First-principles data

With DFT (PBEsol), we obtain for B32 LiCd a ξ_0 (clean limit) of 5965 nm, a λ⟨ω²⟩ of 163 meV², a defect-free London length λ_L of 32 nm and an ω_log of 11.5 meV.
Calculations on LaTh2 (P4/nmm) with DFT (PBEsol) yield a ξ_0 (clean limit) of 161 nm, a λ⟨ω²⟩ of 57 meV², a relative spread of the superconducting gap Δ_k across the Fermi surface of 23 %, a defect-free London length λ_L of 51 nm and an ω_log of 8.3 meV.
Calculations on Hf2Hg (I4/mmm) with DFT (PBEsol) yield a ξ_0 (clean limit) of 73 nm, a λ⟨ω²⟩ of 96 meV², a relative spread of the superconducting gap Δ_k across the Fermi surface of 42 %, a defect-free London length λ_L of 65 nm and an ω_log of 8.3 meV.
Calculations on LuRh3B2 (P6/mmm) with DFT (PBEsol) yield a ξ_0 (clean limit) of 129 nm, a λ⟨ω²⟩ of 386 meV², a relative spread of the superconducting gap Δ_k across the Fermi surface of 108 %, a defect-free London length λ_L of 52 nm and an ω_log of 12.2 meV.